DFT results

When Tl2Ti2BrCl5 [C2] is calculated with r2SCAN+U+rVV10, the unit cell volume (20 atoms) is 522.4 Å³.
When orthorhombic tungsten molybdenum oxide (WMoO6) [Imma, orthorhombic] is calculated with PET-OMAD-S (machine-learned potential), the unit cell volume is 446.3 Å³ and the number of formula units Z is 4.
When tetragonal zirconium iridium silicide (ZrIr2Si2) [I4/mmm, tetragonal] is calculated with DFT-PBEsol, the unit cell volume (10 atoms) is 153.4 Å³.
When rhombohedral Cd4SeSnTe4 [R3m, rhombohedral] is calculated with DFT (LDA), the unit cell volume (hexagonal axes, Z = 3) is 788.8 Å³ and the volume per atom is 26.29 Å³.
We ran optB86b-vdW on alpha-MoB2 [P6/mmm] and found that its unit cell volume is 26.36 Å³ and its number of atoms in the cell is 3.
We ran rigid-ion Morse (force field) on monoclinic scandium aluminum oxide (ScAlO3) [C2/m, monoclinic] and found that its unit cell volume (Z = 4) is 208.4 Å³.
When ScPd5H3 [Amm2] is calculated with DFT-PBEsol, the unit cell volume (18 atoms) is 196.2 Å³.
When tetragonal ordered CsPbCl1.5Br1.5 [P-4m2, tetragonal] is calculated with DFT-PBEsol, the unit cell volume is 381.1 Å³ and the number of atoms in the cell is 10.
When orthorhombic Cr3RuIr4 intermetallic [Pmma, orthorhombic] is calculated with DFT (r2SCAN), the unit cell volume is 218.2 Å³, the number of formula units Z is 2 and the volume per atom is 13.64 Å³.
When cubic HfRhAgSn intermetallic [F-43m, cubic] is calculated with DFT-PBEsol, the unit cell volume is 280.7 Å³ and the number of atoms in the cell is 16.
When cubic lithium magnesium silicide (Li2MgSi) [F-43m, cubic] is calculated with DFT (r2SCAN), the unit cell volume (Z = 4) is 257.4 Å³.
When tetragonal Y2ScCu3 intermetallic [P4/mmm, tetragonal] is calculated with MACE-MPA-0 (machine-learned potential), the unit cell volume (6 atoms) is 119.9 Å³.
When tetragonal Nd4O7Se3Si2 [I4_1/amd, tetragonal] is calculated with DFT (r2SCAN), the unit cell volume is 2127 Å³ and the number of atoms in the cell is 128.
We ran r2SCAN+U on Rb2ScTiCl6 [P-3m1] and found that its unit cell volume (Z = 1) is 274.3 Å³.
We ran PET-MAD-S 1.6 (machine-learned potential) on tetragonal SrHfO3 [I4/mcm] and found that its unit cell volume is 273.1 Å³ and its number of atoms in the cell is 20.
We ran AM05 on CsCl-type AuLi and found that its unit cell volume (Z = 1) is 29.11 Å³.